Simulation summary

compound, symmetry, functional, nearest neighbours (Ga–Ga) [Å], nearest neighbours (Ca–Au) [Å]
Ca5Au2Ga2 intermetallic, "Cmce, No. 64", DFT (r2SCAN), 2.53, 3.04